Calculated properties

Calculations on MnCoNi2 in F-43m with DFT (PBE) (remark: another spin order may be lower) yield a net magnetic moment of 6.34 μB per formula unit.

Calculations on rhombohedral Mg1 O6 Sc2 Si1 in R3 with r2SCAN meta-GGA yield a net magnetic moment of 0.00 μB per formula unit.

With rev-vdW-DF2, we obtain for monoclinic Cl12 Li2 Pb1 Zn3 in P2/m a net magnetic moment of 0.00 μB per formula unit.

With r2SCAN meta-GGA, we obtain for tetragonal Al3 Ni1 Pd12 in P4/mmm a net magnetic moment of 0.00 μB per formula unit.

With DFT (PBE), we obtain for hexagonal Li1 Mg1 Sn1 in P-62m a net magnetic moment of 0.00 μB per formula unit.

Calculations on LaMgCu2 in P63/mmc with r2SCAN meta-GGA yield a net magnetic moment of 0.00 μB per formula unit.

Calculations on PdSeS in P212121 with r2SCAN+rVV10 yield a net magnetic moment of 0.00 μB per formula unit.

With vdW-DF2, we obtain for monoclinic Cr2 Nb1 Se6 in C2/m a net magnetic moment of 5.14 μB per formula unit.

With r2SCAN meta-GGA, we obtain for Mn3N in P6322 a net magnetic moment of 0.00 μB per formula unit.

Calculations on hexagonal Nb1 Ti2 Zr1 in P6/mmm with r2SCAN meta-GGA yield a net magnetic moment of 0.00 μB per formula unit.

With r2SCAN meta-GGA, we obtain for orthorhombic perovskite sodium uranate(V) a net magnetic moment of 0.00 μB per formula unit.

With r2SCAN+rVV10, we obtain for CuBiSb2 in P-3 a net magnetic moment of 0.00 μB per formula unit.

Calculations on post-perovskite calcium metastannate with r2SCAN+rVV10 yield a net magnetic moment of 0.00 μB per formula unit.

With r2SCAN meta-GGA, we obtain for triclinic Bi2 O5 Ti1 in P1 a net magnetic moment of 0.00 μB per formula unit.

Calculations on hexagonal B6 Er2 Rh9 in P6/mmm with r2SCAN meta-GGA (remark: 4f moments left out) yield a net magnetic moment of 0.00 μB per formula unit.

Calculations on Na2CuNiF6 in P21/c with r2SCAN+U yield a net magnetic moment of 0.00 μB per formula unit.

Calculations on triclinic Br2 Cl4 Ti1 Y1 in P1 with BEEF-vdW (remark: another spin order may be lower) yield a net magnetic moment of 1.00 μB per formula unit.

With r2SCAN0, we obtain for cubic F6 Hf1 Sn1 in Fm-3m a net magnetic moment of 0.00 μB per formula unit.

Calculations on trigonal Ag1 Pt2 Se3 in P-3m1 with r2SCAN+rVV10 yield a net magnetic moment of 0.00 μB per formula unit.

Calculations on Mn2FeCo in Pmmm with r2SCAN meta-GGA (remark: another spin order may be lower) yield a net magnetic moment of 6.83 μB per formula unit.

With HSE06 hybrid DFT, we obtain for cubic Mo3 N1 Zn2 in P4_132 a net magnetic moment of 0.00 μB per formula unit.

Calculations on Sn2VO4F in P2/m with r2SCAN+rVV10 (remark: the magnetic order is undecided) yield a net magnetic moment of 2.0 μB per formula unit.

With r2SCAN meta-GGA, we obtain for tetragonal B1 Cu2 In1 Te4 in I-4 a net magnetic moment of 0.00 μB per formula unit.

With r2SCAN+rVV10, we obtain for paraelectric lithium metaniobate in R-3c a net magnetic moment of 0.00 μB per formula unit.

With r2SCAN+rVV10, we obtain for hexagonal As3 Cu2 Pt1 Sr3 in P-62m a net magnetic moment of 0.00 μB per formula unit.

With DFT (PBEsol), we obtain for trigonal Se1 Sn3 Te2 in P-3m1 a net magnetic moment of 0.00 μB per formula unit.

Calculations on orthorhombic As3 Ge3 K1 in Pnma with r2SCAN+rVV10 yield a net magnetic moment of 0.00 μB per formula unit.

Calculations on monoclinic Al1 N3 Si1 Sr1 in Cc with r2SCAN meta-GGA yield a net magnetic moment of 0.00 μB per formula unit.

Calculations on tetragonal lead bismuth oxyiodide in I4mm with HSE06+D3 yield a net magnetic moment of 0.00 μB per formula unit.

Calculations on hexagonal Mo1 N2 Zn1 in P6_3mc with r2SCANh yield a net magnetic moment of 0.00 μB per formula unit.

Calculations on tetragonal Au5 Cu4 in I4/mmm with r2SCAN meta-GGA yield a net magnetic moment of 0.00 μB per formula unit.

Calculations on Y2Zr3Si4 in P41212 with r2SCAN meta-GGA yield a net magnetic moment of 0.00 μB per formula unit.